First-principles data

formula & space group & case & theory & remark & result \\
\hline
Ag$_{2}$ScSb & P4/mmm & neutral antisite antimony on the scandium sublattice, relative to the pure elements, supercell of 32 atoms & PET-MAD-S 1.6 (machine-learned potential) & - & formation energy E$_{f}$ 3.7 eV \\
Ga$_{3}$Y$_{2}$ & Fdd2 & - & r2SCAN & - & L* 79; color coordinate a* -1; CIE b* 6; colour coordinate C* (CIELAB) 6 \\
YTi2Co2 & I4/mmm & (100) surface, 16.4 Å film & SevenNet-0 (machine-learned potential) & - & surface formation energy 1.5 J/m^2 \\
MnLa$_{6}$Ge$_{2}$S$_{14}$ & P3 & - & r2SCAN & - & second-order elastic constant C$_{11}$ 106 GPa; second-order elastic constant C$_{12}$ 39.6 GPa; second-order elastic constant C$_{13}$ 47.2 GPa; second-order elastic constant C$_{33}$ 96.9 GPa; second-order elastic constant C$_{44}$ 37.6 GPa; second-order elastic constant C$_{14}$ 2.1 GPa \\
amorphous Sn$_{0.13}$As$_{0.16}$Se$_{0.71}$ & - & - & r2SCAN+rVV10 & a learned potential made the glass & average Born effective charge of As 1.76 e; average Born effective charge of Se -0.97 e; average Born effective charge of Sn 3.09 e \\
inverse Heusler Mn2RuSn & F-43m & - & r2SCAN & - & lowest zone-center optical phonon frequency (negative if imaginary) 147.3 cm⁻¹ \\
RhLaAs & I4$_{1}$md & - & r2SCAN & - & EFG tensor eigenvalue V$_{zz}$ for La -2.67 ×10²¹ V/m²; La quadrupolar asymmetry parameter η$_{Q}$ 0.94; abs(C$_{Q}$) for La 13.3 MHz; position of the highest-frequency peak in the lanthanum NQR spectrum 2.57 MHz; EFG tensor eigenvalue V$_{zz}$ for Rh 12.9 ×10²¹ V/m²; Rh quadrupolar asymmetry parameter η$_{Q}$ 0.22 \\
TiCaSi$_{2}$O$_{7}$ & C2 & hole transport & r2SCAN + spin-orbit coupling & - & Seebeck coefficient α for a doping density of 1e+18/cm³ at 600 K 763 uV/K; Seebeck coefficient α for a doping density of 1e+19/cm³ at 600 K 565 uV/K; Seebeck coefficient α for a doping density of 1e+20/cm³ at 600 K 368 uV/K; Seebeck coefficient α for a doping density of 1e+21/cm³ at 600 K 183 uV/K \\